DFT results

r²SCAN+D4 gives rhombohedral silver nitrate in R-3c (under +4.5% shear between [0001] and [11-20]) a mean clamped-ion dielectric constant of 3.478 and a directionally averaged long-wavelength refractive index of 1.865. As measured, unstrained AgNO3 (Pbca) has a refractive index of 1.74 (at 589 nm).

r²SCAN+rVV10 gives rhombohedral La8As3Te4Se in R-3m a Vzz at the As nucleus of -0.78 ×10²¹ V/m², an As quadrupolar asymmetry parameter ηQ of 0.92, a magnitude of the As quadrupole coupling constant of 5.87 MHz, a highest As NQR frequency of 3.33 MHz, a Vzz at the Se nucleus of 0.58 ×10²¹ V/m² and a Se quadrupolar asymmetry parameter ηQ of 0.00.

r²SCAN gives triclinic NaZnHP2O7 in P-1 an electron DOS mass mde of 0.49 m_e, a conduction band effective density of states Nc at 300 K of 8.5e+18 cm^-3, an energy separation to the next conduction band of 2.23 eV, a mh of 5.2 m_e, a hole density-of-states effective mass of 9.2 m_e and a VB effective density of states at 300 K of 7e+20 cm^-3.

r²SCAN predicts that orthorhombic Hf3Rh4Ge2Si2 in Immm has an electronic density of states at the Fermi level N(EF) of 0.43 per eV per atom.

r²SCAN gives tetragonal Ni2RuAl3 in P4/mmm a Ni 3d partial density of states at the Fermi level per eV per Ni atom of 0.36, a Ru 4d partial density of states at the Fermi level per eV per Ru atom of 0.41 and an Al 3p partial density of states at the Fermi level per eV per Al atom of 0.19.

r²SCAN gives Sr2CaRh2 in Immm an unscreened free-carrier plasma energy ħω_p of 3.36 eV, a minimum Drude plasma frequency over polarization directions of 2.81 eV, a first (lowest) plasmon energy of 6.79 eV, an opaque-surface solar absorptance α_sol of 51 %, a visible transmittance T_vis at a film thickness of 10 nm of 34 % and a width of the energy range where the principal components of Re ε differ in sign of 0.00 eV.

r²SCAN predicts that monoclinic Ca5Rh2Zn5 in C2/m has a modulus of elasticity in shear of 18.6 GPa, an E of 48.6 GPa, a Poisson's ratio (μ) of 0.31, a calculated density of 4.36 g cm⁻³, a bulk modulus (K) of 42.3 GPa and a universal elastic anisotropy index of 0.77.

r²SCAN+U predicts that orthorhombic ZnNi2ZrO5 in Cmcm has a calculated minimum vertical gap between the valence and conduction bands of 2.54 eV.

r²SCAN+U shifted to the HSE06 gap gives monoclinic Li4MnPtO6 in C2 a direct absorption onset at α = 1 μm⁻¹ of 3.35 eV, a calculated optical absorption onset relative to Eg of 0.24 eV, a direct absorption onset at α = 10 μm⁻¹ of 3.64 eV, a direct contribution to the absorption coefficient at 589 nm of 0.00 per μm and an ideal solar cell efficiency for a 0.5 μm thick absorber with direct absorption only of 1.9 %.

r²SCAN gives trigonal SrAlSiH in P3m1 (for T = 600 K) a 50% quantile of the κL-weighted phonon frequency distribution for a 100 nm grain size of 93 cm⁻¹ and a 90% quantile of the κL-weighted phonon frequency distribution for a 100 nm grain size of 301 cm⁻¹.

r²SCAN gives monoclinic V2Zn in P21/m a T_ord (mean field) of 462 K and a magnon bandwidth of 275 meV.

r²SCAN predicts that monoclinic Ba4Bi3SbO12 in C2/m has an E_above_hull of 2 meV/atom, a crystal binding energy relative to isolated atoms of 4.69 eV per atom, a calculated density of 7.66 g cm⁻³ and a ΔEf with SOC of -2.036 eV per atom.

r²SCAN gives hexagonal La3Rh2IrSn3 in P-62m a formation energy of -0.92 eV per atom.

r²SCAN+rVV10 gives MoTe2(001) (P21/m) on a Ru(0001) (P63/mmc) substrate an ideal work of separation (W_sep) of 1.81 J/m², a shortest distance across the interface of 2.63 Å and a Φ(MoTe2) − Φ(Ru) of -0.317 eV.

r²SCAN+U predicts that monoclinic SrFe4Am3O12 in Pm has a Drude plasma energy ħΩ_p of 0.43 eV, a Fermi velocity vF (rms) of 0.40 ×10⁵ m/s, a ρλ of 123 ×10⁻¹⁶ Ω m², an ωp,min of 0.21 eV, a maximum plasma frequency of 0.67 eV and a product of bulk resistivity and mean free path (ρ0λ) along the optimal axis of 54.5 ×10⁻¹⁶ Ω m².

r²SCAN+rVV10 gives K3NpPu3Te8 in R-3m a m* of holes parallel to the (001) plane of 2.7 m_e.